First-principles data

With r²SCAN + SOC, we obtain for holes in calcium lutetium oxide (Ca3Lu4O9) in R3 (remark: The holes are so heavy that they may hop rather than move in bands, which the calculation assumes) an absolute Seebeck coefficient S(T = 300 K) at doping level N = 1e+18 cm⁻³ of 688 uV/K, an absolute Seebeck coefficient S(T = 300 K) at doping level N = 1e+19 cm⁻³ of 490 uV/K, an absolute Seebeck coefficient S(T = 300 K) at doping level N = 1e+20 cm⁻³ of 296 uV/K and an absolute Seebeck coefficient S(T = 300 K) at doping level N = 1e+21 cm⁻³ of 127 uV/K.
Calculations on holes in Al2SeS2 in I4_1md with r²SCAN + SOC yield an absolute Seebeck coefficient S(T = 300 K) at doping level N = 1e+18 cm⁻³ of 701 uV/K, an absolute Seebeck coefficient S(T = 300 K) at doping level N = 1e+19 cm⁻³ of 503 uV/K, an absolute Seebeck coefficient S(T = 300 K) at doping level N = 1e+20 cm⁻³ of 306 uV/K and an absolute Seebeck coefficient S(T = 300 K) at doping level N = 1e+21 cm⁻³ of 121 uV/K.
With HSE06 + SOC, we obtain for electrons in ordered Sr0.8Ca0.2Te in I4/mmm an absolute Seebeck coefficient S(T = 300 K) at doping level N = 1e+18 cm⁻³ of -478 uV/K, an absolute Seebeck coefficient S(T = 300 K) at doping level N = 1e+19 cm⁻³ of -283 uV/K, an absolute Seebeck coefficient S(T = 300 K) at doping level N = 1e+20 cm⁻³ of -107 uV/K and an absolute Seebeck coefficient S(T = 300 K) at doping level N = 1e+21 cm⁻³ of -26 uV/K.
Calculations on holes in silver aluminum ditelluride in I-42d with HSE06 + SOC yield an absolute Seebeck coefficient S(T = 300 K) at doping level N = 1e+18 cm⁻³ of 408 uV/K, an absolute Seebeck coefficient S(T = 300 K) at doping level N = 1e+19 cm⁻³ of 226 uV/K, an absolute Seebeck coefficient S(T = 300 K) at doping level N = 1e+20 cm⁻³ of 107 uV/K and an absolute Seebeck coefficient S(T = 300 K) at doping level N = 1e+21 cm⁻³ of 40 uV/K.